1. CoMo₉Na₂₀O₄₀ (I4̄, No. 82): r²SCAN+U calculated density 3.63 g/cc, ΔE vs. competing phases 33 meV atom⁻¹
2. BiF₆InV (P3, No. 143): DFT-r2SCAN calculated density 5.547 g/cc, nearest-neighbor distance averaged over all atoms 2.147 angstrom, lattice constant a 5.902 angstrom, average nearest-neighbor distance at the 3-coordinate Bi site 2.191 angstrom
3. In5AlO4 (P4/nmm): DFT-r2SCAN E_form -1.43 eV atom⁻¹
4. Ca₃O₈Ta₂ (I4₁/a, No. 88): DFT-r2SCAN average Bader charge of Ca 1.60 e, average Bader charge of Ta 2.98 e, average Bader charge of O -1.34 e